Task: estimate the r2SCAN result for In3Au2AgY2Ba [No. 38].
Answer: PDOS(EF) of barium 5d orbitals per eV per atom of Ba 0.46, PDOS(EF) of yttrium 4d orbitals per eV per atom of Y 0.66, PDOS(EF) of silver 4d orbitals per eV per atom of Ag 0.041, PDOS(EF) of gold 5d orbitals per eV per atom of Au 0.055, PDOS(EF) of indium 5s orbitals per eV per atom of In 0.033 and PDOS(EF) of indium 5p orbitals per eV per atom of In 0.42

Q: What does r2SCAN give for NbTiGe [No. 189]?
A: The PDOS(EF) of titanium 3d orbitals per eV per atom of Ti is 0.93, the PDOS(EF) of niobium 4d orbitals per eV per atom of Nb is 0.58, the PDOS(EF) of germanium 4s orbitals per eV per atom of Ge is 0.006 and the PDOS(EF) of germanium 4p orbitals per eV per atom of Ge is 0.067.